At the r2SCAN+rVV10 level, BaTeS₃ [No. 62] (at 300 kelvin) shows a median mean free path (MFP) of heat-conducting phonons of 7.9 nm, a median group velocity of heat-carrying phonons of 1.7 km s⁻¹ and a median lifetime of heat-carrying phonons of 4.2 ps. At the PET-OMAD-S (machine-learned potential) level, ordered CdGe₀.₅Si₀.₅As₁.₅P₀.₅ [No. 1] shows an atomic volume of 23.6 Å³/atom. At the HSE06 level, a carbon-for-nitrogen substitution in ordered In₀.₂₅Ga₀.₇₅N [No. 156] (on the 1b lattice site, (x, y, z) = (1/3, 2/3, 0.44)) (remark: further charges may be stable) shows a (0/-1) charge transition level above the VBM of 0.47 eV and a (0/-1) charge transition level below the CBM of 1.38 eV. At the r2SCAN+rVV10 level, LaMg₂Bi₂ [No. 164] shows a B0 of 48 GPa. According to PBEsol, a platinum-for-rhodium substitution (12-fold site) in LaRh₆Sn₄ [No. 187] (substituted fraction x = 1/18) has a N(E) within ~0.4 eV of EF of 0.480 states/eV per atom. According to r2SCAN+rVV10, C₂₀H₁₃I [No. 148] has a Vzz at the I nucleus of 111 ×10²¹ V/m², an EFG asymmetry (I) of 0.00, an absolute value of the nuclear quadrupole coupling constant of iodine of 1843 MHz and a highest-frequency I NQR line of 553 MHz. At the MACE-MPA-0 (machine-learned potential) level, SnGe₂O₆ [No. 46] (keeping the SnSi₂O₆ lattice) shows a softest optical mode frequency at q = 0 (negative if unstable) of -98.27 cm⁻¹. At the LDA level, a (010) slab of FeSbSe [No. 14] (12.1 Å slab) shows an E_vac − E_VBM of 4.86 eV. According to r2SCAN+rVV10 with HSE06 band edges, the AlB2-type YSi₂(101̄0)/RuSi(110) interface (remark: this method failed a lab check: a barrier's change between two metals on one substrate) has an n-type barrier height of 0.41 eV and a p-type barrier height of 0.29 eV. At the r2SCAN level, Pd₂IrS₂ [No. 72] shows a number of electrons in occupied 5d states per Ir atom of 7.7, an Ir 5d-band center vs. EF (occupied states) of -4.20 eV, a number of electrons in occupied 4d states per Pd atom of 9.2, a Pd 4d-band center vs. EF (occupied states) of -3.03 eV, a number of electrons in occupied 3p states per S atom of 4.3 and a S 3p-band center vs. EF (occupied states) of -5.86 eV. According to r2SCAN, HgPb₂Sn₃Te₆ [No. 12] has a ρ of 7.395 g/cm3, a mean NN distance of 3.143 angstrom, a unit cell dimension a of 19.86 angstrom, a lattice parameter b of 4.515 angstrom, a unit cell dimension c of 8.928 angstrom and a lattice angle β of the conventional cell of 103.0 deg. At the HISS level, the (101) surface of Zr4GeSi [P4/mcc] (6.2 Å film) shows a calculated band gap Eg of 0.00 eV. At the r2SCAN+rVV10 level, Sr₈P₅Se [No. 82] shows a Vzz at the Se nucleus of 3.88 ×10²¹ V/m² and an EFG asymmetry (Se) of 0.00. According to r2SCAN-L, TiMo₂AlC₂ [No. 194] (remark: doubtful: it includes the strain energy of another functional's geometry) has a ΔEf of -0.54 eV atom⁻¹. According to r2SCAN+rVV10 with HSE06 band edges, a tellurium self-interstitial in ScSbTe₃ [No. 62] (remark: further charges may be stable) has a ZPL position for hole capture by a center of charge -2 of 0.72 eV, a reorganization energy for hole capture by the q = -2 defect of 0.11 eV, a free-to-bound emission peak (radiative hole capture, initial q = -2) of 0.61 eV and an emission FWHM at 300 K for hole capture in charge state -2 of 0.18 eV. At the HSE06 level, BaGaN [No. 63] shows a net spin moment of 0.00 μB per atom. According to r2SCAN+rVV10 and HSE06, CsCuUSe₃ [No. 63] has a static dielectric constant ε0 of 10.6. At the r2SCAN+rVV10 level, Ti₅Te₄(110) on rhombohedral Ga₂O₃(011̄2) shows a shortest distance across the interface of 1.84 angstrom and an interfacial dipole energy of -0.01 eV. At the r2SCAN+rVV10 level, BiMnSe₂ [No. 166] shows a product of resistivity and electron mean free path along the least favourable axis of 26.3 ×10⁻¹⁶ Ω m² and a spin polarization of the current of 14 %. At the r2SCAN level, CdZn₄Si₂O₈(O₂) [No. 20] shows a net spin moment of 0.00 μB per atom. At the r2SCAN level, ScInGe [No. 63] shows a reflectance at 450 nm of 58 %, a reflectance at 550 nm of 56 %, a reflectance at 633 nm of 56 % and a reflectance at 650 nm of 56 %. At the r2SCAN level, Ba₂SrGe₁₂O₂₇ [No. 5] shows an atomic volume of 13.1 Å³/atom. At the MS-PBEl level, Cd₃SbBr₃ [No. 6] shows a calculated minimum direct band gap of 0.855 eV. According to r2SCAN+rVV10, TiN(100) on NbFeSb(100) has a shortest distance across the interface of 1.84 angstrom and an interfacial dipole energy of -0.961 eV. According to r2SCAN, Pt₂InSn₂ [No. 194] has a number of electrons in occupied 5s states per Sn atom of 1.4, a Sn 5s-band center vs. EF (occupied states) of -7.57 eV, a number of electrons in occupied 5p states per Sn atom of 2.4 and a Sn 5p-band center vs. EF (occupied states) of -3.85 eV. At the r2SCAN+U level, Rb₅PuO₆ [No. 12] shows a distance between the nearest plutonium and oxygen atoms of 2.02 angstrom and a distance between the nearest rubidium and oxygen atoms of 2.77 angstrom. According to r2SCAN+rVV10, BiSbAs [C2/m] has a calculated energy gap including spin-orbit interaction of 0.00 eV. At the r2SCAN+rVV10, harmonic level, thallium pentaphosphide [No. 26] shows a frequency of the lowest-lying optic mode at the Brillouin-zone centre (r²SCAN, imaginary taken as negative) of 14 cm⁻¹, a r2SCAN wavenumber of the highest optical mode at Γ excluding the non-analytical term of 490 cm⁻¹, a lowest r2SCAN vibrational frequency among modes that double the unit cell (negative for an imaginary mode) of 12 cm⁻¹, a largest-magnitude imaginary frequency in the r2SCAN phonon spectrum (shown as negative, 0 if none) of 0 cm⁻¹, a highest frequency in the r²SCAN phonon dispersion of 490 cm⁻¹ and an average phonon frequency (r2SCAN) of 247 cm⁻¹. At the HSE06 level, Tb₃CuSnS₇ [No. 173] (remark: 4f levels left out) shows a calculated band gap Eg of 2.56 eV. According to r2SCAN, TiNbSn2 [P6/mmm] has a ρ of 6.81 g/cm3, an energy above the lowest-energy combination of other phases of 69 meV atom⁻¹, a crystal binding energy relative to isolated atoms of 4.61 eV atom⁻¹ and a total DOS at the Fermi energy of 0.50 per eV per atom. At the r2SCAN+rVV10 with HSE06 band edges level, Fm-3m LiCl(100) on Fm-3m YN(100), fit 2 shows a VBO (LiCl − YN) of -4.01 eV and a CBO (LiCl − YN) of 2.82 eV. At the WC level, PtNi2 [P-3m1] (on the lattice of CoNi2) shows a N(E) within ~0.2 eV of EF of 1.347 states/eV per atom, a mean Fermi speed of 3.309 10⁵ m/s, a spin polarization around the Fermi energy of -71.07 % and a highest spin moment of any atom of 0.685 Bohr magnetons.